Within PBEsol, ScBi in R-3m (on the lattice of AmBi) is found to have a density of states within about 0.4 eV of the Fermi level of 0.283 states/eV per atom.
Mn2InCr3Se8 in R-3m was studied in r2SCAN, where its bulk modulus equals 70 GPa.